{"formula": "BaGe2O5", "sg": "Cmce", "xc": "HSE06 hybrid DFT", "lattice thermal conductivity along the a axis at room temperature from the Boltzmann transport equation with HSE06 [W/mK]": 5.73, "lattice contribution to the thermal conductivity along b at room temperature (Boltzmann transport, HSE06 hybrid functional) [W/mK]": 4.55, "lattice thermal conductivity along the c axis at room temperature (BTE, HSE06) [W/mK]": 2.05, "κ-weighted median phonon MFP (HSE06, BTE, 300 K) [nm]": 35.5, "average isotopically pure lattice thermal conductivity at room temperature (BTE, HSE06) [W/mK]": 4.14, "Γ_4ph/Γ_total of heat-carrying modes (300 K, BTE, HSE06) [%]": 6.6}